Calculated properties

Calculations on Ca₃PbH₂ (calcium lead hydride) [#63] with r2SCAN+SOC (remark: The undoped crystal's own electrons and holes change the coefficient by 10 μV/K or more up to 10¹⁸ per cm³ at 300 K, up to 10¹⁹ at 600 K and up to 10²⁰ at 900 K, and the second set's often at heavier doping and lower temperature too. Those values, of which some even have their sign reversed, hang on the gap, and on giving electrons and holes the same relaxation time. r2SCAN usually makes a gap too narrow. HSE06 gives these bands a gap of 0.26 eV) yield a undoped conductivity over relaxation time (300 K) of 0.074 ×10¹⁸ per Ω m s, a undoped conductivity over relaxation time (600 K) of 0.79 ×10¹⁸ per Ω m s and a undoped conductivity over relaxation time (900 K) of 2.3 ×10¹⁸ per Ω m s.

Calculations on hexagonal Na₃Bi [#194] with r2SCAN+SOC (remark: The undoped crystal's own electrons and holes change the coefficient by 10 μV/K or more up to 10¹⁹ per cm³ at 300 K, up to 10²⁰ at 600 K and up to 10²⁰ at 900 K, and the second set's often at heavier doping and lower temperature too. Those values, of which some even have their sign reversed, hang on the gap, and on giving electrons and holes the same relaxation time. r2SCAN can close a real gap) yield a undoped conductivity over relaxation time (a, 300 K) of 0.76 ×10¹⁸ per Ω m s, a undoped conductivity over relaxation time (a, 600 K) of 1.9 ×10¹⁸ per Ω m s, a undoped conductivity over relaxation time (a, 900 K) of 3.3 ×10¹⁸ per Ω m s, a undoped conductivity over relaxation time (c, 300 K) of 0.38 ×10¹⁸ per Ω m s, a undoped conductivity over relaxation time (c, 600 K) of 1.2 ×10¹⁸ per Ω m s and a undoped conductivity over relaxation time (c, 900 K) of 2.5 ×10¹⁸ per Ω m s.

Calculations on CuScS2 [P3m1] with r2SCAN+SOC (remark: The undoped crystal's own electrons and holes change the coefficient by 10 μV/K or more up to 10¹⁸ per cm³ at 900 K, and the second set's often at heavier doping and lower temperature too. Those values hang on the gap, and on giving electrons and holes the same relaxation time. r2SCAN usually makes a gap too narrow. HSE06 gives these bands a gap of 1.89 eV) yield a undoped conductivity over relaxation time (600 K) of 0.00031 ×10¹⁸ per Ω m s and a undoped conductivity over relaxation time (900 K) of 0.020 ×10¹⁸ per Ω m s.

Calculations on ScIrGe (scandium iridium germanide) [#62] with HSE06+SOC yield a undoped conductivity over relaxation time (a, 300 K) of 7.5 ×10¹⁸ per Ω m s, a undoped conductivity over relaxation time (a, 600 K) of 11 ×10¹⁸ per Ω m s, a undoped conductivity over relaxation time (a, 900 K) of 15 ×10¹⁸ per Ω m s, a undoped conductivity over relaxation time (b, 300 K) of 10 ×10¹⁸ per Ω m s, a undoped conductivity over relaxation time (b, 600 K) of 16 ×10¹⁸ per Ω m s and a undoped conductivity over relaxation time (b, 900 K) of 24 ×10¹⁸ per Ω m s.

With HSE06+SOC, we obtain for Sr₃Co(CN)₃ [#176] a undoped conductivity over relaxation time (900 K) of 0.00039 ×10¹⁸ per Ω m s.

Calculations on BaMg₂Ge₂ (barium magnesium germanide) [#139] with HSE06+SOC yield a undoped conductivity over relaxation time (a, 300 K) of 74 ×10¹⁸ per Ω m s, a undoped conductivity over relaxation time (a, 600 K) of 78 ×10¹⁸ per Ω m s, a undoped conductivity over relaxation time (a, 900 K) of 84 ×10¹⁸ per Ω m s, a undoped conductivity over relaxation time (c, 300 K) of 70 ×10¹⁸ per Ω m s, a undoped conductivity over relaxation time (c, 600 K) of 75 ×10¹⁸ per Ω m s and a undoped conductivity over relaxation time (c, 900 K) of 87 ×10¹⁸ per Ω m s.

Calculations on ordered InSe₀.₂₅S₀.₇₅ [#31] with HSE06+SOC yield a undoped conductivity over relaxation time (a, 900 K) of 0.0015 ×10¹⁸ per Ω m s, a undoped conductivity over relaxation time (b, 900 K) of 0.0011 ×10¹⁸ per Ω m s and a undoped conductivity over relaxation time (c, 900 K) of 0.00045 ×10¹⁸ per Ω m s.

Calculations on ordered Sn₀.₂₅Ge₀.₂₅Si₀.₅ [#122] with HSE06+SOC yield a undoped conductivity over relaxation time (600 K) of 0.00051 ×10¹⁸ per Ω m s and a undoped conductivity over relaxation time (900 K) of 0.026 ×10¹⁸ per Ω m s.

Calculations on GeSeS [#25] with r2SCAN+SOC (remark: The undoped crystal's own electrons and holes change the coefficient by 10 μV/K or more up to 10¹⁸ per cm³ at 300 K, up to 10¹⁹ at 600 K and up to 10²⁰ at 900 K, and the second set's often at heavier doping and lower temperature too. Those values, of which some even have their sign reversed, hang on the gap, and on giving electrons and holes the same relaxation time. r2SCAN usually makes a gap too narrow. HSE06 gives these bands a gap of 0.92 eV) yield a undoped conductivity over relaxation time (300 K) of 0.0070 ×10¹⁸ per Ω m s, a undoped conductivity over relaxation time (600 K) of 0.37 ×10¹⁸ per Ω m s and a undoped conductivity over relaxation time (900 K) of 1.8 ×10¹⁸ per Ω m s.

With r2SCAN+SOC, we obtain for L12 HoAl₃ (remark: The undoped crystal's own electrons and holes change the coefficient by 10 μV/K or more up to 10²¹ per cm³ at 300 K, up to 10²¹ at 600 K and up to 10²¹ at 900 K, and the second set's often at heavier doping and lower temperature too. Those values, of which some even have their sign reversed, hang on the overlap, and on giving electrons and holes the same relaxation time. r2SCAN can close a real gap. In the DFT code and without spin-orbit coupling, HSE06 gives these bands no gap) a undoped conductivity over relaxation time (300 K) of 740 ×10¹⁸ per Ω m s, a undoped conductivity over relaxation time (600 K) of 740 ×10¹⁸ per Ω m s and a undoped conductivity over relaxation time (900 K) of 740 ×10¹⁸ per Ω m s.

Calculations on intermetallic Ca₂ZnBi₂ [#36] with HSE06+SOC yield a undoped conductivity over relaxation time (300 K) of 4.6 ×10¹⁸ per Ω m s, a undoped conductivity over relaxation time (600 K) of 6.1 ×10¹⁸ per Ω m s and a undoped conductivity over relaxation time (900 K) of 8.3 ×10¹⁸ per Ω m s.

With HSE06+SOC, we obtain for AuAlTe2 [Ibam] a undoped conductivity over relaxation time (a, 900 K) of 0.00059 ×10¹⁸ per Ω m s, a undoped conductivity over relaxation time (b, 900 K) of 0.00057 ×10¹⁸ per Ω m s and a undoped conductivity over relaxation time (c, 900 K) of 0.0011 ×10¹⁸ per Ω m s.

Calculations on CaSn5Te6 [C2/m] with HSE06+SOC yield a undoped conductivity over relaxation time (best conducting, 300 K) of 4.4e-05 ×10¹⁸ per Ω m s, a undoped conductivity over relaxation time (best conducting, 600 K) of 0.025 ×10¹⁸ per Ω m s, a undoped conductivity over relaxation time (best conducting, 900 K) of 0.34 ×10¹⁸ per Ω m s, a undoped conductivity over relaxation time (second, 300 K) of 3.2e-05 ×10¹⁸ per Ω m s, a undoped conductivity over relaxation time (second, 600 K) of 0.017 ×10¹⁸ per Ω m s and a undoped conductivity over relaxation time (second, 900 K) of 0.24 ×10¹⁸ per Ω m s.

Calculations on Zr₃Ni₂Pd₂Sb₄ (zirconium nickel palladium antimonide) [#6] with r2SCAN+SOC (remark: The undoped crystal's own electrons and holes change the coefficient by 10 μV/K or more up to 10²¹ per cm³ at 300 K, up to 10²¹ at 600 K and up to 10²¹ at 900 K, and the second set's often at heavier doping and lower temperature too. Those values, of which some even have their sign reversed, hang on the overlap, and on giving electrons and holes the same relaxation time. HSE06 gives these bands no gap) yield a undoped conductivity over relaxation time (third, 300 K) of 13 ×10¹⁸ per Ω m s, a undoped conductivity over relaxation time (third, 600 K) of 15 ×10¹⁸ per Ω m s and a undoped conductivity over relaxation time (third, 900 K) of 17 ×10¹⁸ per Ω m s.

With r2SCAN+SOC, we obtain for Cu₃ScS₃ (copper scandium sulfide) [#148] (remark: The undoped crystal's own electrons and holes change the coefficient by 10 μV/K or more up to 10¹⁸ per cm³ at 900 K, and the second set's often at heavier doping and lower temperature too. Those values hang on the gap, and on giving electrons and holes the same relaxation time. r2SCAN usually makes a gap too narrow. HSE06 gives these bands a gap of 1.95 eV) a undoped conductivity over relaxation time (a, 600 K) of 0.00013 ×10¹⁸ per Ω m s, a undoped conductivity over relaxation time (a, 900 K) of 0.011 ×10¹⁸ per Ω m s, a undoped conductivity over relaxation time (c, 600 K) of 0.00012 ×10¹⁸ per Ω m s and a undoped conductivity over relaxation time (c, 900 K) of 0.010 ×10¹⁸ per Ω m s.

With r2SCAN+SOC, we obtain for chalcopyrite BeSiP₂ a undoped conductivity over relaxation time (a, 900 K) of 0.0021 ×10¹⁸ per Ω m s and a undoped conductivity over relaxation time (c, 900 K) of 0.0021 ×10¹⁸ per Ω m s.